[SCAN+rVV10] FePt6Ni (No. 123), ε_biax = -2% in the (001) plane (remark: doubtful): degree of spin polarisation around E_F = -18.90 %
[vdW-DF2] Ba2LuRuO6 (No. 123) (remark: doubtful): degree of spin polarisation around E_F = 48.86 %
[LAK] Na2ScTiSe4 (No. 10): degree of spin polarisation around E_F = 100 %, maximum spin magnetic moment on a single atom = 0.860 μB
[r²SCAN] Ag3CuCo2Sn2 (No. 166), substitutional Zn impurity at the Cu site (ZnCu), site fraction 1/4 (remark: doubtful): degree of spin polarisation around E_F = -36.44 %, net spin magnetic moment per cell = 9.415 μB, maximum spin magnetic moment on a single atom = 1.327 μB